Simulation summary

Y2AgAuO4 (P-6m2), at 600 kelvin; r2SCAN; frequency at which the normalised accumulated lattice thermal conductivity reaches 50%: 53 cm^-1; frequency at which the normalised accumulated lattice thermal conductivity reaches 90%: 203 cm^-1
a-Si20.5Al9.2B6.4Ca4O42.5N17.3; r2SCAN (remark: a learned potential made the glass); ε(0): 7.479
UH4C8O6 (P-1); r²SCAN+rVV10; electron effective mass along a direction 5° from [01−1]: 48 m_0
PaPu4O10 (I4/m); r2SCAN; computed full band gap of the gapped spin channel: 3.72 eV
LiUCl6 (C2); r²SCAN+rVV10; U atomic magnetic moment μ(U): 1.09 μ_B
2H-MoS2, Br-for-S substitution; DD-RSH-CAM; donor level (+1/0) above E_v: 0.88 eV; donor level (+1/0) below E_c: 0.60 eV; acceptor level (0/-1) above E_v: 1.41 eV; acceptor level (0/-1) below E_c: 0.06 eV
LaY3Sb4 (Cmmm); r²SCAN+rVV10; computed SOC-corrected band gap: 0.00 eV
YF3 (P6_3/m); r2SCAN; highest infrared-active longitudinal optical mode frequency: 483 cm^-1